First-principles data

rigid-ion Morse (force field) gives orthorhombic GeSi2O6 [C222, No. 21] a unit cell volume (Z = 2) of 268.0 Å³. r2SCAN+rVV10 gives BTe [P-3m1] a volume of the unit cell (Z = 2) of 84.48 Å³. revPBE predicts that trigonal lanthanum yttrium oxide LaYO3 [P3m1, No. 156] has a conventional cell volume of 77.49 Å³ and a number of formula units Z of 1. vdW-DF2 predicts that alpha-Tb has a unit cell volume (2 atoms) of 67.56 Å³. revPBE predicts that trigonal cesium hafnium fluoride Cs2HfF6 [P-3m1, No. 164] has a unit-cell volume (9 atoms) of 210.8 Å³ and a volume per atom of 23.42 Å³. Stillinger-Weber (force field) predicts that orthorhombic CdHgSSe [Pmm2, No. 25] has a conventional cell volume (4 atoms) of 105.6 Å³. r2SCAN meta-GGA predicts that orthorhombic CdAl3Sb3Te [Pmm2, No. 25] has a unit cell volume (Z = 1) of 245.7 Å³. DFT (PBEsol) predicts that cubic Sr2ZrGeO6 [Fm-3m, No. 225] has a volume of the conventional unit cell (Z = 4) of 495.7 Å³. DFT (PBEsol) predicts that trigonal TaNb3C2As2 [P3m1, No. 156] has a unit cell volume of 112.1 Å³ and a number of atoms in the cell of 8. SevenNet-l3i5 (machine-learned potential) gives rhombohedral molybdenum palladium selenide MoPd3Se8 [R-3, No. 148] a unit-cell volume (hexagonal axes, 36 atoms) of 732.5 Å³. HSE06+D3(BJ) gives RuOCl2 [Immm] a unit cell volume (Z = 2) of 143.4 Å³. DFT (PBE) predicts that orthorhombic Ba-Mn-Zn compound BaMn2Zn3 [Cmcm, No. 63] has a cell volume V of 493.2 Å³ and a number of atoms in the cell of 24.